Formula; Space group; Theory; Calculated direct–fundamental bandgap difference (optimally tuned hybrid functional) [eV]
Po3TeO9; R-3; an optimally tuned hybrid (PBE-based, with a spin-orbit correction); 0.10
Cs2TlSbI6; I4/m; an optimally tuned hybrid (PBE-based, with a spin-orbit correction); 0.00
La4O4Se3; Amm2; an optimally tuned hybrid (PBE-based, with a spin-orbit correction); 0.00
LuTeBr; Pmmn; an optimally tuned hybrid (PBE-based, with a spin-orbit correction); 0.12